Computed values

Within DFT (PBE), Hf2CoNi2Si4 (space group Imm2, no. 44) is found to have a volume of the conventional unit cell (Z = 2) of 280.3 Å³.
MgBe3O4 (space group Cmc21, no. 36) was studied in hybrid DFT (HSE06), where its volume of the conventional unit cell equals 485.8 Å³ and its number of formula units Z equals 8.
Within r²SCAN+rVV10, AsPo2 (space group P21/c) is found to have a volume of the conventional unit cell (24 atoms) of 792.0 Å³.
Within MACE-MPA-0 (machine-learned potential), SiGe (space group R3m, no. 160) is found to have a volume of the conventional unit cell (hexagonal axes) of 522.4 Å³ and a number of formula units Z of 12.
Within DFT (PBE), FeCo7 (space group Cmm2, no. 35) is found to have a volume of the conventional unit cell (16 atoms) of 174.9 Å³.
Within r²SCAN+rVV10, CaZn2 (space group Imma) is found to have a volume of the conventional unit cell (Z = 4) of 243.5 Å³.
Within PET-OMat-S (machine-learned potential), Ni9Ga3C (space group P4/mmm, no. 123) is found to have a volume of the conventional unit cell (13 atoms) of 145.6 Å³ and a volume per atom of 11.20 Å³.
Within DFT (r2SCAN), Hf3O (space group R-3c) is found to have a volume of the conventional unit cell (hexagonal axes) of 411.4 Å³ and a number of atoms in the cell of 24.
Within PBE+D3(BJ), SiPCl (space group P1) (remark: doubtful: it relaxed to a cell whose proportions differ from the given one's by over 8%) is found to have a volume of the conventional unit cell of 152.7 Å³ and a number of formula units Z of 2.
Sc2CH2 (space group P-3m1, no. 164) was studied in rVV10, where its volume of the conventional unit cell (5 atoms) equals 54.50 Å³.
Within PET-MAD-S 1.6 (machine-learned potential), SiO2 (space group P6222, no. 180) is found to have a volume of the conventional unit cell (Z = 3) of 123.0 Å³.
Within hybrid DFT (HSE06), Na2CoP2O7 (space group C2/c, no. 15) is found to have a volume of the conventional unit cell of 558.2 Å³, a number of atoms in the cell of 48 and a volume per atom of 11.63 Å³.
Within hybrid DFT (HSE06), RbPbCl3 (space group R-3c, no. 167) is found to have a volume of the conventional unit cell (hexagonal axes) of 1047 Å³, a number of atoms in the cell of 30 and a volume per atom of 34.90 Å³.
Within PET-OMat-S (machine-learned potential), NaCl-type BaS is found to have a volume of the conventional unit cell of 269.3 Å³ and a number of atoms in the cell of 8.
Within DFT (r2SCAN), KMgBr3 (space group Pnma) is found to have a volume of the conventional unit cell of 574.0 Å³ and a number of atoms in the cell of 20.
ordered Cs0.5Rb0.5PdCl3 (space group Fm-3m, no. 225) was studied in DFT (r2SCAN), where its volume of the conventional unit cell equals 987.2 Å³, its number of atoms in the cell equals 40 and its volume per atom equals 24.68 Å³.
wurtzite BeS (space group P63mc, no. 186) was studied in DFT-LDA, where its volume of the conventional unit cell equals 54.74 Å³ and its number of formula units Z equals 2.
Within DFT (PBE), ordered Sn0.25Si0.75 (space group P3m1, no. 156) is found to have a volume of the conventional unit cell of 95.71 Å³ and a number of atoms in the cell of 4.
Within DFT (PBEsol), ScMoSnN (space group P63mc, no. 186) is found to have a volume of the conventional unit cell (8 atoms) of 121.2 Å³.
Ra2SrSe3 (space group P-3m1, no. 164) was studied in r²SCAN+rVV10, where its volume of the conventional unit cell equals 217.4 Å³, its number of atoms in the cell equals 6 and its volume per atom equals 36.24 Å³.
Within hybrid DFT (HSE06), TiW6 (space group R-3m) is found to have a volume of the conventional unit cell (hexagonal axes, Z = 3) of 330.8 Å³.
Within r²SCAN+SOC, Ag3HfRh8 (space group P3m1, no. 156) is found to have a volume of the conventional unit cell of 187.9 Å³ and a number of formula units Z of 1.
PbHgTe2 (space group P4/mmm, no. 123) was studied in DFT (PBEsol), where its volume of the conventional unit cell (Z = 2) equals 230.4 Å³ and its volume per atom equals 28.80 Å³.
Lu2FeGa8 (space group P4/mmm, no. 123) was studied in BLYP, where its volume of the conventional unit cell (Z = 1) equals 208.1 Å³.
Within r²SCAN+D3(BJ), Mg3GeSe4 (space group I-42m, no. 121) is found to have a volume of the conventional unit cell of 435.3 Å³ and a number of atoms in the cell of 16.
Within MACE-MPA-0 (machine-learned potential), AlGa2NAs2 (space group Imm2) (remark: doubtful: it relaxed to a cell whose proportions differ from the given one's by over 8%) is found to have a volume of the conventional unit cell of 221.9 Å³ and a number of formula units Z of 2.
Within DFT (r2SCAN), HfTi2NbO8 (space group Imm2, no. 44) is found to have a volume of the conventional unit cell of 271.9 Å³, a number of formula units Z of 2 and a volume per atom of 11.33 Å³.
HfAu4Hg (space group C2/m, no. 12) was studied in MACE-MPA-0 (machine-learned potential) (remark: doubtful: it relaxed to a cell whose proportions differ from the given one's by over 8%), where its volume of the conventional unit cell equals 233.7 Å³ and its number of formula units Z equals 2.
Within DFT (r2SCAN), Sr2CaPt7B2 (space group R-3m, no. 166) is found to have a volume of the conventional unit cell (hexagonal axes) of 616.3 Å³ and a number of atoms in the cell of 36.
In2NAs (space group P3m1, no. 156) was studied in GAM, where its volume of the conventional unit cell equals 278.8 Å³ and its number of formula units Z equals 3.
Within PET-OMAD-S (machine-learned potential), HfPt (space group P4/nmm, no. 129) is found to have a volume of the conventional unit cell of 72.65 Å³, a number of formula units Z of 2 and a volume per atom of 18.16 Å³.
Ga4N2AsSb (space group Pmm2, no. 25) was studied in DFT (r2SCAN), where its volume of the conventional unit cell (Z = 1) equals 144.8 Å³.